Simulation summary

PBE+D3(BJ) predicts that HfSSe (P3m1, #156) has a unit cell volume (Z = 1) of 68.62 Å³.

LDA predicts that the tungsten titanium carbide WTi5C6 (C2/m, #12) has a unit cell volume (24 atoms) of 232.9 Å³ and a volume per atom of 9.705 Å³.

PBEsol gives intermetallic BaRh2Cd (Pmmn, #59) a unit cell volume (8 atoms) of 196.8 Å³ and a volume per atom of 24.60 Å³.

PBE gives Sn3Ge6Se4S2Te3 (Cm, #8) a unit cell volume of 948.8 Å³, a number of atoms in the cell of 36 and a volume per atom of 26.36 Å³.

revTPSS gives intermetallic TaMn2 (P63/mmc, #194) a unit cell volume of 152.1 Å³, a number of formula units Z of 4 and a volume per atom of 12.67 Å³.

SevenNet-0 (machine-learned potential) predicts that intermetallic Y5Ag (P4/mmm, #123) has a unit cell volume (6 atoms) of 180.0 Å³ and a volume per atom of 30.00 Å³.

r2SCAN+rVV10 gives Cs2PtCl3F3 (R3m, #160) a unit cell volume (hexagonal axes, Z = 3) of 695.2 Å³.

PBEsol gives Cd2MnO4 (Fmmm) a unit cell volume of 314.8 Å³ and a number of formula units Z of 4.